Calculated properties

Within r²SCAN, Yb3BiRu4O14 in R-3m is found to have a DOS at the Fermi level (SOC included) of 0.78 per eV per atom. WPd3Pt4 in I4/mmm was studied in r²SCAN, where its DOS at the Fermi level (SOC included) equals 0.61 per eV per atom.